Simulation summary

r2SCAN+rVV10 gives Na4Ce3PaTe8 (R-3m) a Te 5s orbital occupancy per atom of 1.7, an occupied Te 5s band center relative to the Fermi level of -11.53 eV, a Te 5p orbital occupancy per atom of 4.7 and an occupied Te 5p band center relative to the Fermi level of -3.13 eV. r²SCAN predicts that RhRuSc6 (#139) has a mean atoms-in-molecules (AIM) basin volume for Sc of 18.1 Å³, a mean atoms-in-molecules (AIM) basin volume for Ru of 30.1 Å³ and a mean atoms-in-molecules (AIM) basin volume for Rh of 28.8 Å³. r²SCAN gives MgInGaO4 (R3m) a calculated density of 5.58 g cm⁻³, a signed distance to the hull of all other phases (positive above) of 30 meV per atom and an E_coh of 4.87 eV atom⁻¹. r2SCAN+rVV10 gives Bi2Se2Te (#71) a VB1–VB2 splitting of 0.79 eV. r²SCAN predicts that SrSc2Te4 (Cmcm) has a r2SCAN band gap without spin-orbit coupling of 0.36 eV. r²SCAN gives GaSnSr4 (#15) a Sn 5p orbital occupancy per atom of 4.4 and an occupied Sn 5p band center relative to the Fermi level of -1.41 eV. r2SCAN+rVV10 gives the 121Sb Mössbauer spectrum of AsBa8Br4Sb3 (#166) a Sb isomer shift δ (vs. InSb) of 1.17 mm/s, an antimony nuclear quadrupole coupling e²Qq of -2.34 mm/s, an EFG Vzz (Sb) of 5.34 ×10²¹ V/m² and an antimony electric field gradient (EFG) asymmetry parameter of 0.24. r2SCAN+rVV10 gives Cu2KLuSb2 (#164) a closest Cu–Sb contact distance of 2.56 angstrom, a closest Lu–Cu contact distance of 2.96 angstrom and a closest K–Sb contact distance of 3.57 angstrom. r2SCAN+rVV10 gives AuBaNSr (#63) a mean atoms-in-molecules (AIM) basin volume for Ba of 26.2 Å³, a mean atoms-in-molecules (AIM) basin volume for Sr of 19.8 Å³, a mean atoms-in-molecules (AIM) basin volume for Au of 33.4 Å³ and a mean atoms-in-molecules (AIM) basin volume for N of 20.4 Å³. r²SCAN gives CuGa3As2Te2 (P-4m2) (-0.5% biaxial strain in the (110) plane) a frequency of the lowest Γ-point optical mode (negative values denote imaginary frequencies) of 50.11 cm^-1. PET-MAD-S 1.6 (machine-learned potential) gives ordered InP0.2Sb0.8 (#44) a K0 of 46 GPa. r²SCAN predicts that NbRh6Sn (P4/mmm) has an ωp of 4.53 eV, an rms Fermi velocity ⟨v_F²⟩^(1/2) of 4.75 ×10⁵ m/s, a resistivity–mean free path product (ρλ) of 12.1 ×10⁻¹⁶ Ω m², a minimum plasma energy ħω_p of 3.76 eV, a maximum Drude plasma frequency of 4.87 eV and a ρλ along the most favorable axis of 10.4 ×10⁻¹⁶ Ω m². r²SCAN gives Zr3RhIr2Ga3 (P-62m) a K0 of 172 GPa. Boltzmann equation in r2SCAN predicts that BaO3Zn2 (#71) has an off-diagonal fraction κOD/κL at 300 K (BTE, r2SCAN) of 9.92 %, a highest-to-lowest directional ratio of lattice thermal conductivity κl at 300 K obtained by solving the BTE with r2SCAN force constants of 1.10, a smallest eigenvalue of the κL tensor at 300 K (r2SCAN-BTE) of 3.90 W/mK, a mean relative phonon linewidth at 300 K (BTE, r2SCAN) of 4.78 %, an average lattice thermal conductivity at 300 K from the Boltzmann transport equation with r2SCAN of 4.06 W/mK and an average lattice thermal conductivity at 300 K for a grain size of 50 nm (r2SCAN) of 2.7 W/mK. r²SCAN predicts that ordered BaS0.5Se0.5 (#160) (fixed Sr2SSe cell) has a ⟨dNN⟩ of 3.065 angstrom and a mean distance between the barium site and the 6 closest atoms of 3.092 angstrom. r2SCAN with spin–orbit coupling predicts that conduction electrons in ordered In0.125Ga0.875Sb (#216) (remark: The undoped crystal's own electrons and holes change the coefficient by 10 μV/K or more up to 10¹⁸ per cm³ at 600 K and up to 10¹⁹ at 900 K, and the second set's often at heavier doping and lower temperature too. Those values hang on the gap, and on giving electrons and holes the same relaxation time. r2SCAN usually makes a gap too narrow. HSE06 gives these bands a gap of 0.42 eV) has a Seebeck coefficient S at T = 300 K and doping concentration 1e+18 cm⁻³ of -69 μV K⁻¹, a Seebeck coefficient S at T = 300 K and doping concentration 1e+19 cm⁻³ of -80 μV K⁻¹ and a Seebeck coefficient S at T = 300 K and doping concentration 1e+20 cm⁻³ of -78 μV K⁻¹.